Task: estimate the r²SCAN+rVV10 result for FeCo2PtNi4 in Pmmm (remark: another spin order may be lower).
Answer: total magnetic moment 10.14 μB/formula unit

Q: What does r2SCAN give for Na3Np2VN6 in C2/m?
A: The total magnetic moment is 4.00 μB/formula unit.

Task: estimate the r²SCANh result for TiGeWO6 in P1.
Answer: total magnetic moment 0.00 μB/formula unit

Task: estimate the HSE06 result for Mg2HgTe3 in Cc.
Answer: total magnetic moment 0.00 μB/formula unit